Computed values

Q: What does r2SCAN give for Pr2Mn2O3Se2 (space group I4/mmm)?
A: The electron density of states mass is 1.1 m_e, the effective density of conduction states at 300 K is 3e+19 per cm³, the distance to the next conduction band of its spin is 0.96 eV, the hole mass is 1.6 m_e, the hole density of states mass is 4.0 m_e and the effective density of valence states at 300 K is 2e+20 per cm³.

Q: What does r2SCAN+U give for CaU(PO4)2 (space group Pnma)?
A: The electron density of states mass is 5.1 m_e, the effective density of conduction states at 300 K is 2.9e+20 per cm³, the distance to the next conduction band of its spin is 0.00 eV, the distance to the conduction bottom of the other spin is 1.01 eV, the hole mass is 39 m_e and the hole density of states mass is 22 m_e.

Q: What does r2SCAN+rVV10 give for CsMnSb (space group P4/nmm)?
A: The electron density of states mass is 0.53 m_e, the effective density of conduction states at 300 K is 9.6e+18 per cm³, the distance to the next conduction band of its spin is 0.01 eV, the hole mass is 0.83 m_e, the hole density of states mass is 2.5 m_e and the effective density of valence states at 300 K is 9.6e+19 per cm³.

Q: What does r2SCAN+rVV10 give for vacancy-ordered double perovskite Cs2SnCl6?
A: The electron density of states mass is 0.55 m_e, the effective density of conduction states at 300 K is 1e+19 per cm³, the distance to the next conduction band is 3.83 eV, the hole mass is 2.5 m_e, the hole density of states mass is 8.7 m_e and the effective density of valence states at 300 K is 6.5e+20 per cm³.

Task: estimate the r2SCAN result for CsV3O6(SeO3)2 (space group P63).
Answer: electron density of states mass 14 m_e, effective density of conduction states at 300 K 1.3e+21 per cm³, distance to the next conduction band 0.00 eV, hole mass 5.0 m_e, hole density of states mass 15 m_e and effective density of valence states at 300 K 1.4e+21 per cm³

Task: estimate the r2SCAN+U result for Cs2UBr5F (space group Cm).
Answer: electron density of states mass 8.1 m_e, effective density of conduction states at 300 K 5.8e+20 per cm³, distance to the next conduction band of its spin 0.01 eV, distance to the conduction bottom of the other spin 0.86 eV, hole mass 16 m_e and hole density of states mass 6.0 m_e

Task: estimate the r2SCAN+rVV10 result for HI3O8 (space group P21/c).
Answer: electron density of states mass 0.74 m_e, effective density of conduction states at 300 K 1.6e+19 per cm³, distance to the next conduction band 0.64 eV, hole mass 2.7 m_e, hole density of states mass 3.7 m_e and effective density of valence states at 300 K 1.8e+20 per cm³

Task: estimate the r2SCAN+U result for Ca6MoO8 (space group I4/mmm).
Answer: electron density of states mass 3.8 m_e, effective density of conduction states at 300 K 1.8e+20 per cm³, distance to the next conduction band of its spin 0.89 eV, hole mass 46 m_e, hole density of states mass 21 m_e and effective density of valence states at 300 K 2.4e+21 per cm³

Q: What does r2SCAN give for Pb2(CO3)Br2 (space group P4/mbm)?
A: The electron density of states mass is 0.53 m_e, the effective density of conduction states at 300 K is 9.7e+18 per cm³, the distance to the next conduction band is 0.36 eV, the hole mass is 1.0 m_e, the hole density of states mass is 1.8 m_e and the effective density of valence states at 300 K is 6e+19 per cm³.

Q: What does r2SCAN+U give for Mg2NiTa2O8 (space group C2/c)?
A: The electron density of states mass is 2.9 m_e, the effective density of conduction states at 300 K is 1.2e+20 per cm³, the distance to the next conduction band of its spin is 0.05 eV, the distance to the conduction bottom of the other spin is 0.61 eV, the hole mass is 3.5 m_e and the hole density of states mass is 3.4 m_e.

Q: What does r2SCAN give for Ag2Si2O5 (space group Pbcn)?
A: The electron density of states mass is 0.63 m_e, the effective density of conduction states at 300 K is 1.3e+19 per cm³, the distance to the next conduction band is 0.22 eV, the hole mass is 3.8 m_e, the hole density of states mass is 5.2 m_e and the effective density of valence states at 300 K is 3e+20 per cm³.

Q: What does r2SCAN+rVV10 give for Na3Ho2ScTe6 (space group C2/m)?
A: The electron density of states mass is 1.4 m_e, the effective density of conduction states at 300 K is 4.1e+19 per cm³, the distance to the next conduction band is 0.20 eV, the hole mass is 0.48 m_e, the hole density of states mass is 0.99 m_e and the effective density of valence states at 300 K is 2.5e+19 per cm³.